Computed values

tetragonal As4Mg (#92) by r²SCAN → total spin moment 0.00 μB per formula unit
La2CoO4 (P42/ncm) by r2SCAN+U → total spin moment 0.00 μB per formula unit
orthorhombic N6WZr3 (#36) by r²SCAN → total spin moment 0.00 μB per formula unit
monoclinic Cd24NiO32Zn7 (#8) by r²SCAN (remark: the magnetic order is undecided) → total spin moment 2.24 μB per formula unit
monoclinic Cr2HfN4Ti (#10) by TPSS (remark: doubtful; another spin order may be lower) → total spin moment 4.05 μB per formula unit
Mg4CdSe5 (I-4) by r2SCAN+rVV10 → total spin moment 0.00 μB per formula unit
cubic Laves phase LaPt2 by PBE0 → total spin moment 0.00 μB per formula unit
trigonal CsF6HgK (#156) by r²SCAN → total spin moment 0.00 μB per formula unit
rhombohedral Cl3Fe (#167) by r2SCANh → total spin moment 0.00 μB per formula unit
cubic Cu3W (#221) by HSE03 (remark: another spin order may be lower) → total spin moment 2.04 μB per formula unit
orthorhombic CrO3Pu (#62) by r²SCAN → total spin moment 0.00 μB per formula unit
CsPd4Si4 (I4/m) by r2SCAN+rVV10 → total spin moment 0.00 μB per formula unit
monoclinic KNaO3Rh (#12) by r²SCAN → total spin moment 1.00 μB per formula unit
monoclinic Cl5TeW2 (#12) by r2SCAN+rVV10 → total spin moment 0.00 μB per formula unit
monoclinic Co4MnS8 (#12) by r²SCAN → total spin moment 3.26 μB per formula unit
trigonal AgCuI2 (#156) by r2SCAN+D4 → total spin moment 0.00 μB per formula unit
monoclinic Br2ClCr (#12) by r2SCAN+rVV10+SOC → total spin moment 3.00 μB per formula unit
monoclinic AsLa28Pd11 (#8) by r²SCAN (remark: the magnetic order is undecided) → total spin moment 1.85 μB per formula unit
hexagonal INa (#194) by r2SCAN+rVV10 → total spin moment 0.00 μB per formula unit
SrCuPdF6 (P312) by r²SCAN → total spin moment 0.00 μB per formula unit
orthorhombic Ba3Ge2Zn2 (#71) by r²SCAN → total spin moment 0.00 μB per formula unit
orthorhombic BiFeO6PbTi (#44) by BLYP (remark: other calculations of this phase find no net moment) → total spin moment 5.0 μB per formula unit
monoclinic CoLa2MgO6 (#14) by r2SCAN+U (remark: the magnetic order is undecided) → total spin moment 3.0 μB per formula unit
TaRuAs (Pnma) by r²SCAN → total spin moment 0.00 μB per formula unit
tetragonal CdTe2Zn (#115) by r²SCAN → total spin moment 0.00 μB per formula unit
tetragonal Ga3NdPd (#119) by r²SCAN (remark: 4f moments left out) → total spin moment 0.00 μB per formula unit
orthorhombic Pd2RhTe2 (#72) by r2SCAN+rVV10 → total spin moment 0.00 μB per formula unit
rhombohedral CdCrSSe (#160) by AM05 → total spin moment 0.00 μB per formula unit
hexagonal NiPW (#189) by r²SCAN → total spin moment 0.00 μB per formula unit
orthorhombic Al3CuRu2 (#65) by r²SCAN → total spin moment 0.00 μB per formula unit
triclinic CrMnO4 (#1) by r2SCAN+U (remark: the magnetic order is undecided) → total spin moment 5.00 μB per formula unit
TaNbS (P4/mmm) by r²SCAN → total spin moment 0.00 μB per formula unit